First-principles data

crystal	symmetry	case	functional	result
dimolybdenum pentoxide (Mo2O5)	Pmmn	evaluated at temperature T = 600 K	r2SCAN+U+rVV10	lattice thermal conductivity 5.4 W/(m K); isotopically pure lattice thermal conductivity 5.4 W/(m K); lattice thermal conductivity in 100 nm grains 4.3 W/(m K); lattice thermal diffusivity 1.9 mm²/s; isochoric heat capacity 2.77 MJ/(m³ K); heat capacity weighted anharmonic linewidth percent of frequency 2.8
indium aluminum phosphide (In2AlP3)	I-4m2	evaluated at temperature T = 300 K	r2SCAN meta-GGA	lattice thermal conductivity (a) 38 W/(m K); lattice thermal conductivity (b) 38 W/(m K); lattice thermal conductivity (c) 26 W/(m K)